{"compound": "Fe₇Co", "space_group": "Pmmm, no. 47", "method": "DFT (r2SCAN)", "shear modulus of elasticity [GPa]": 76.1, "Young's modulus [GPa]": 200, "transverse contraction ratio": 0.32, "volumetric mass density [g/cm3]": 8.05, "universal anisotropy factor AU": 0.99}
{"compound": "NdNiIn₄", "space_group": "Cmcm, no. 63", "method": "DFT (r2SCAN)", "shear modulus of elasticity [GPa]": 35.4, "Young's modulus [GPa]": 91.8, "transverse contraction ratio": 0.30, "volumetric mass density [g/cm3]": 8.18, "bulk modulus [GPa]": 74.8, "universal anisotropy factor AU": 0.39}
{"compound": "Pr₃CBr₅", "space_group": "P1̄, no. 2", "method": "r²SCAN+rVV10", "shear modulus of elasticity [GPa]": 13.1, "Young's modulus [GPa]": 33.2, "transverse contraction ratio": 0.26, "volumetric mass density [g/cm3]": 4.99, "bulk modulus [GPa]": 22.8, "universal anisotropy factor AU": 1.7}
{"compound": "CoCuBe", "space_group": "P4/mmm, no. 123", "method": "DFT-PBEsol", "shear modulus of elasticity [GPa]": 86, "Young's modulus [GPa]": 225}
{"compound": "Ag₃SF", "space_group": "C2/m, no. 12", "method": "DFT (r2SCAN)", "shear modulus of elasticity [GPa]": 9.7, "Young's modulus [GPa]": 27.1, "transverse contraction ratio": 0.40, "volumetric mass density [g/cm3]": 7.21, "bulk modulus [GPa]": 37.1, "universal anisotropy factor AU": 5.5}
{"compound": "YWSbO₆", "space_group": "P2/c, no. 13", "method": "DFT (r2SCAN)", "shear modulus of elasticity [GPa]": 18, "Young's modulus [GPa]": 49}
{"compound": "Rb₄Nb₂Si₈O₂₃", "space_group": "P1̄, no. 2", "method": "DFT (r2SCAN)", "shear modulus of elasticity [GPa]": 36.9, "Young's modulus [GPa]": 87.5, "transverse contraction ratio": 0.19, "volumetric mass density [g/cm3]": 3.40, "bulk modulus [GPa]": 42.5, "universal anisotropy factor AU": 1.3}
{"compound": "Pb₂₄CuSn₇Te₃₂", "space_group": "R3m, no. 160", "method": "r²SCAN+rVV10", "shear modulus of elasticity [GPa]": 21, "Young's modulus [GPa]": 53}